Cs3CaSn2Br9 (space group Ima2), interstitial H; r²SCAN+rVV10, against HSE06's band edges; donor level below the CBM: 1.58 eV; defect acceptor level above the valence band edge: 0.16 eV; ionization energy of the deepest defect level, measured from the nearer band edge: 0.16 eV
Ge11As9 (space group Pnnm), In at the Ge position (In(Ge)); r²SCAN, against HSE06's band edges; donor level below the CBM: 1.80 eV; indium acceptor ionization energy: 0.47 eV; ionization energy of the deepest defect level, measured from the nearer band edge: 0.47 eV
Cd8Te7Se (space group F-43m), interstitial Br; r²SCAN+rVV10, against HSE06's band edges; donor level below the CBM: 0.58 eV; defect acceptor level above the valence band edge: 0.82 eV; ionization energy of the deepest defect level, measured from the nearer band edge: 0.58 eV
Cu3PSe2S2 (space group Pmn2_1), Ru at the P position (Ru(P)); r²SCAN, against HSE06's band edges; donor level below the CBM: 1.08 eV; defect acceptor level above the valence band edge: 0.99 eV; ionization energy of the deepest defect level, measured from the nearer band edge: 0.59 eV; photon energy ħω_max at the maximum of the defect emission band: 0.94 eV; classical barrier for nonradiative carrier capture: 5.29 eV